Computed values

Cs3Cu2O4 (space group Cmcm) | r2SCAN | mean electron mass: 4.20 electron masses
BeCdZnTe₂Se (space group C2) | PBEsol | mean electron mass: 0.12 electron masses
NaCaBN₂ (space group I-4m2) | HSE06 | mean electron mass: 0.51 electron masses
Ni₃ZnO₇ (space group R-3), biaxially strained by +2% in the (0001) plane, cell otherwise fixed | PBEsol | mean electron mass: 2.39 electron masses
AuInS₂ (space group P4₂/m) | r2SCAN | mean electron mass: 0.95 electron masses
Na₂NpI₆ (space group R-3) | r²SCAN+rVV10 | mean electron mass: 14.00 electron masses
Cs₂CoCrS₄ (space group Fddd) | r²SCAN+rVV10 | mean electron mass: 5.10 electron masses
Y₂NbVO₈ (space group I-4m2) | r²SCAN+rVV10 | mean electron mass: 1.46 electron masses
SnIrSe (space group P21/c) | r2SCAN | mean electron mass: 2.10 electron masses
H₂HgF₄ (space group C2/m) | EV93 | mean electron mass: 0.67 electron masses
ZnFeO₃ (space group P-1) | r²SCAN+U | mean electron mass: 5.10 electron masses
LiRhS₂ (space group R-3m) | r2SCAN | mean electron mass: 0.74 electron masses